First-principles data

[HSE06] hexagonal Co2Ge: lowest optical phonon at the zone centre (negative if imaginary) = 83.08 cm⁻¹
[PET-OMat-S (machine-learned potential)] ordered SrSi1.5Ge0.5 (Pmm2): lowest optical phonon at the zone centre (negative if imaginary) = 38.63 cm⁻¹
[r²SCAN] WTiSi3C5 (P3m1), -2.4% uniaxial strain along [11-20]: lowest optical phonon at the zone centre (negative if imaginary) = 73.50 cm⁻¹
[r²SCAN] Pb2FeNaO6 (R3): lowest optical phonon at the zone centre (negative if imaginary) = 91.61 cm⁻¹
[LDA] SrC2 (P4_2/mnm): lowest optical phonon at the zone centre (negative if imaginary) = -98.97 cm⁻¹
[r²SCAN] ordered GaP0.25Sb0.75 (Amm2): lowest optical phonon at the zone centre (negative if imaginary) = 46.21 cm⁻¹, mean lattice thermal conductivity at 300 K = 18.57 W/(m K), mean lattice thermal conductivity at 300 K with a single isotope of each element = 18.96 W/(m K)
[SevenNet-l3i5 (machine-learned potential)] CoBi2O6 (P-31m): lowest optical phonon at the zone centre (negative if imaginary) = 37.94 cm⁻¹
[r²SCAN] Sn4S5 (I4/m), +2.4% (110) biaxial strain: lowest optical phonon at the zone centre (negative if imaginary) = -62.81 cm⁻¹
[rVV10] Bi4S3 (R-3m): lowest optical phonon at the zone centre (negative if imaginary) = 15.65 cm⁻¹
[PBEsol] SnPbSSe (R3m), [1-100] axis strained uniaxially by -0.8%: lowest optical phonon at the zone centre (negative if imaginary) = 39.68 cm⁻¹
[PBEsol] FeNbV2 (Fm-3m): lowest optical phonon at the zone centre (negative if imaginary) = 242.3 cm⁻¹
[PBEsol] Ga (Cmcm), under 12 GPa pressure: lowest optical phonon at the zone centre (negative if imaginary) = 53.11 cm⁻¹
[GFN1-xTB (tight binding)] ZrS3 (P2_1/m), uniaxial ε_[100] = +2.25%, ε⊥ = 0 (remark: doubtful: it relaxed to a cell whose proportions differ from the given one's by over 8%): lowest optical phonon at the zone centre (negative if imaginary) = 76.62 cm⁻¹
[r²SCAN+D3(BJ)] ZrS2Br2 (C2/m), (001) plane strained biaxially by +2%, remaining dimensions unchanged: lowest optical phonon at the zone centre (negative if imaginary) = 58.63 cm⁻¹
[r²SCAN+D3(BJ)] MoV2Te6 (C2/m), [010] axis strained uniaxially by -1.5%: lowest optical phonon at the zone centre (negative if imaginary) = 56.69 cm⁻¹
[HSE06] Pt2CdSi2 (C2/m), in the unit cell of MgPt2Si2: lowest optical phonon at the zone centre (negative if imaginary) = 71.60 cm⁻¹